Within r²SCAN+rVV10, GeTaWS7 in P1 is found to have a unit-cell volume of 448.6 Å³, a number of atoms in the cell of 20 and a volume per atom of 22.43 Å³.
Within r2SCAN, holmium orthocobaltite (HoCoO3) in Pnma is found to have a unit cell volume (Z = 4) of 202.4 Å³.
Within LDA, potassium gallium fluoride (K2GaF5) in P4/mmm is found to have a unit-cell volume of 123.9 Å³ and a number of atoms in the cell of 8.
Ca2NiIrSn2 in Ibam was studied in r2SCAN, where its cell volume V equals 547.7 Å³, its number of atoms in the cell equals 24 and its volume per atom equals 22.82 Å³.